Task: estimate the PET-MAD-S 1.6 (machine-learned potential) result for AlBP2 [C2/m, No. 12].
Answer: conventional cell volume 249.1 Å³, number of formula units Z 4 and volume per atom 15.57 Å³

Q: What does r²SCAN give for Ni5Cu2Zn2 [C2/m, No. 12]?
A: The unit-cell volume (Z = 2) is 200.5 Å³.

Task: estimate the r²SCAN result for W6AlSi [Pm-3].
Answer: conventional cell volume (Z = 1) 120.7 Å³ and volume per atom 15.09 Å³

Q: What does r²SCAN+rVV10 give for MnPd6Bi [P4/mmm, No. 123]?
A: The unit cell volume (8 atoms) is 126.4 Å³ and the volume per atom is 15.80 Å³.

Task: estimate the PBEsol result for MnFe2Al3 [P4/mmm, No. 123].
Answer: unit cell volume (Z = 1) 71.14 Å³

Q: What does HSEsol give for Li2Ti3Pd2AuIn3 [Imm2, No. 44]?
A: The unit cell volume is 365.0 Å³ and the number of atoms in the cell is 22.

Q: What does PBEsol give for Fe4N3 [I4/mmm, No. 139]?
A: The cell volume (14 atoms) is 119.2 Å³ and the volume per atom is 8.518 Å³.

Task: estimate the PET-OMat-S (machine-learned potential) result for AgInTe2 [R3m, No. 160].
Answer: conventional cell volume (hexagonal axes) 423.7 Å³, number of atoms in the cell 12 and volume per atom 35.31 Å³

Q: What does LAK give for Y3ScO [Pm-3m, No. 221]?
A: The conventional cell volume (5 atoms) is 121.8 Å³.

Q: What does BLYP give for Cs2Rb2AgAuP2 [C2, No. 5]?
A: The unit cell volume is 581.0 Å³ and the number of atoms in the cell is 16.

Q: What does r²SCAN+rVV10 give for BaYSb [I4/mmm, No. 139]?
A: The cell volume V (12 atoms) is 429.7 Å³ and the volume per atom is 35.81 Å³.

Task: estimate the r²SCAN+rVV10 result for AgCd2GaSe4 [Cm, No. 8].
Answer: conventional cell volume (Z = 2) 423.2 Å³ and volume per atom 26.45 Å³

Q: What does PET-OMAD-S (machine-learned potential) give for hexagonal Na3P [P63/mmc, No. 194]?
A: The unit cell volume is 185.4 Å³ and the number of atoms in the cell is 8.

Task: estimate the r²SCAN+U+rVV10 result for FeCl2 [C2/m, No. 12].
Answer: conventional cell volume (Z = 2) 129.3 Å³

Q: What does PET-MAD-S 1.6 (machine-learned potential) give for Hf5C2Ge2Sn [R3m, No. 160]?
A: The cell volume V (hexagonal axes, Z = 3) is 615.7 Å³ and the volume per atom is 20.52 Å³.

Task: estimate the SevenNet-0 (machine-learned potential) result for MoAl12 [Im-3].
Answer: cell volume (Z = 2) 435.9 Å³

Q: What does r²SCAN give for Y4IrAg [F-43m, No. 216]?
A: The cell volume V is 2470 Å³ and the number of atoms in the cell is 96.

Task: estimate the r²SCAN result for Sn5As4P [I4/mmm, No. 139].
Answer: cell volume (20 atoms) 466.2 Å³

Q: What does HSEsol give for BaCd2As2 [I4/mmm, No. 139]?
A: The volume of the unit cell is 255.5 Å³ and the number of formula units Z is 2.

Q: What does r²SCAN+rVV10 give for BiRhTe2 [P21/m]?
A: The cell volume V is 234.8 Å³ and the number of atoms in the cell is 8.

Task: estimate the r²SCAN result for Co4MnS8 [C2/m, No. 12].
Answer: volume of the conventional unit cell 405.3 Å³ and number of atoms in the cell 26

Task: estimate the PBEsol result for MgZn2Cd3S2Se4 [Cm, No. 8].
Answer: cell volume V 591.6 Å³ and number of formula units Z 2

Q: What does SevenNet-0 (machine-learned potential) give for TlBi2 [P6/mmm]?
A: The cell volume is 97.68 Å³ and the number of formula units Z is 1.

Task: estimate the r²SCAN result for InBr [Cmcm].
Answer: unit cell volume 260.3 Å³ and number of atoms in the cell 8